Simulation summary

[r²SCAN with HSE06 band edges] cotunnite hafnium oxide in Pnma, no. 62, substitutional S impurity at the O site (S_O), 4c position, (x, y, z) = (0.48, 0.25, 0.84) (remark: further charges may be stable): ε(2+/4+) − E_v = 1.17 eV, E_c − ε(2+/4+) = 3.81 eV, ε(0/2+) − E_v = 1.46 eV, E_c − ε(0/2+) = 3.52 eV
[DD-RSH-CAM] Mg2HgSe3 in Cc, no. 9, antisite Hg on the Mg sublattice (Hg_Mg), on the 4a site, fractional coordinates 0, 0.08, 0: ε(0/2+) − E_v = 0.56 eV, E_c − ε(0/2+) = 2.27 eV
[HSE06] Cs5BiMo4O16 in C2/c, interstitial H: ε(-/+) − E_v = 3.81 eV, E_c − ε(-/+) = 1.06 eV
[r²SCAN with HSE06 band edges] Ga3O3(PO4) in R3m, no. 160, O self-interstitial (O_i): ε(+/2+) − E_v = 0.51 eV, E_c − ε(+/2+) = 4.92 eV, ε(0/+) − E_v = 1.82 eV, E_c − ε(0/+) = 3.61 eV, ε(-/0) − E_v = 2.93 eV, E_c − ε(-/0) = 2.50 eV
[r2SCAN] alpha-quartz germanium dioxide, N–N defect pair (N_O–N_O) (remark: the host may rearrange around N_O–N_O(+2)): ε(+/2+) − E_v = 0.86 eV
[HSE06] ordered Sr0.5Ca0.5Te0.5Se0.5 in R3m, no. 160, substitutional Dy impurity at the Ca site (Dy_Ca) (remark: 4f levels left out): ε(0/+) − E_v = 2.37 eV, E_c − ε(0/+) = 0.04 eV
[r2SCAN] hexagonal gallium nitride, Ga–P defect pair (Ga_i–P_N): ε(+/3+) − E_v = 1.39 eV
[r2SCAN] α-quartz silica in P3221, no. 154, H–F defect pair (H_i–F_i): ε(0/+) − E_v = -0.37 eV, ε(2-/0) − E_v = 5.58 eV
[r²SCAN with HSE06 band edges] SrMgZnF6 in P-31c, no. 163, vacancy on the Sr sublattice (V_Sr) (remark: further charges may be stable): ε(2-/-) − E_v = 3.00 eV, E_c − ε(2-/-) = 4.86 eV
[r²SCAN+rVV10 with HSE06 band edges] ordered CuAlTe1.5S0.5 in C2, no. 5, substitutional Si impurity at the Al site (Si_Al): ε(0/+) − E_v = 1.38 eV, E_c − ε(0/+) = 0.68 eV, ε(-/0) − E_v = 1.49 eV, E_c − ε(-/0) = 0.57 eV
[PBE0] Si2N2O in Cmc21, Al on Si's site next to O on N's site (remark: the host may rearrange around Al_Si–O_N(-2)): ε(2-/0) − E_v = 5.88 eV
[r²SCAN with HSE06 band edges] strontium metaborate in Pbcn, no. 60, vacancy on the O sublattice (V_O), 8d: 0.09, 0.24, 0.59: ε(0/2+) − E_v = 3.54 eV, E_c − ε(0/2+) = 3.29 eV, ε(-/0) − E_v = 6.57 eV, E_c − ε(-/0) = 0.26 eV